HfZrON2 (space group Ibca, No. 73) by DFT (r2SCAN) => net magnetic moment μ 0.0 μ_B/atom
Ba2MnTeO6 (space group Fm-3m) by r2SCAN+U => K0 128 GPa
TaNiPt2 intermetallic (space group I4/mmm, No. 139) by DFT (r2SCAN) (remark: metallic, and in good metals electrons carry most of the heat) => electronic thermal conductivity from the Wiedemann–Franz law at room temperature 73 W/m-K, Pugh's ratio B/G 2.30, longitudinal elastic wave velocity (vl) 4.91 km/s, transverse elastic wave velocity vt 2.58 km/s, average sound velocity 2.88 km/s, TD 352 K, minimum lattice thermal conductivity 0.94 W/m-K
V4Ni2P3 (space group Amm2), (010) surface, 5.2 Å film by DFT (r2SCAN) (remark: doubtful) => net magnetic moment μ 0.5 μ_B/atom
SnP2O6 (space group Cc, No. 9) by DFT (r2SCAN) => energy separation ΔE to the next valence band 0.22 eV
ZrTiZnAl intermetallic (space group P4mm, No. 99) by DFT (r2SCAN) => mean atoms-in-molecules (AIM) charge on Zr 0.84 e, mean atoms-in-molecules (AIM) charge on Ti 0.94 e, mean atoms-in-molecules (AIM) charge on Zn -0.98 e, mean atoms-in-molecules (AIM) charge on Al -0.81 e
Rb3Eu(BO3)2 (space group Pnnm, No. 58) by DFT (r2SCAN) => distance to the convex hull 0.0 meV atom⁻¹, cohesion energy 5.32 eV/atom, density ρ 4.49 g/cm³
zircon-type ScVO4 (space group I41/amd, No. 141) by the study of doping limits (r2SCAN, against HSE06's band edges) => CBM energy minus n-type Fermi-level pinning energy -0.28 eV
copper rhodium tin sulfide CuRhSnS4 (space group Imma, No. 74), 600 K by DFT (r2SCAN) => median phonon MFP for thermal transport 46 nm, median group velocity of heat-carrying phonons 2.7 km/s, median phonon lifetime (heat-carrying modes) 16 ps
scandium selenide ScSe3 (space group Cmcm, No. 63) by r2SCAN+rVV10 => modulus of elasticity in shear 31.3 GPa, elastic modulus (E) 79.9 GPa, Poisson ratio (ν) 0.28, density ρ 5.55 g/cm³, B 51.5 GPa, universal anisotropy index (5G_V/GR + KV/KR − 6) 3.0
hexagonal antiperovskite Ba3SbN by r2SCAN+rVV10 => Pugh's ratio B/G 1.92, longitudinal elastic wave velocity (vl) 3.08 km/s, transverse elastic wave velocity vt 1.71 km/s, average sound velocity 1.90 km/s, TD 177 K, minimum lattice thermal conductivity 0.35 W/m-K
CaAg2RhF8 (space group P2/m) by DFT (r2SCAN) => spontaneous magnetization 0.070 T, P(EF) -99 %
α-Al2O3 (space group R-3c), C on O's site next to Zr on Al's site by hybrid DFT (HSE06) (remark: C_O–Zr_Al(-2) is lower with its parts further apart; C_O–Zr_Al(-2) has rearranged away from the named sites; the host may rearrange around C_O–Zr_Al(-2); C_O–Zr_Al(-3) has rearranged away from the named sites; the host may rearrange around C_O–Zr_Al(-3)) => ε(−2/−3) − Ev 8.04 eV, Ec − ε(−2/−3) 0.06 eV
cesium gold fluoride Cs5Au3F (space group I4/mcm, No. 140) by DFT (r2SCAN) => ΔEf -0.9 eV/atom
Mg2Pd3Sn intermetallic (space group Cmmm, No. 65) by DFT (r2SCAN) => plasma frequency 6.45 eV, root-mean-square Fermi velocity 8.75 ×10⁵ m/s, ρλ 10.8 ×10⁻¹⁶ Ω m², smallest intraband plasma frequency 6.23 eV, maximum plasma frequency 6.88 eV, product of bulk resistivity and mean free path (ρ0λ) along the optimal axis 9.80 ×10⁻¹⁶ Ω m²
Y6SeO12 (space group R-3, No. 148) by DFT (r2SCAN) => Pugh's ratio B/G 2.10, longitudinal elastic wave velocity (vl) 6.91 km/s, transverse elastic wave velocity vt 3.73 km/s, average sound velocity 4.16 km/s, TD 525 K, minimum lattice thermal conductivity 1.4 W/m-K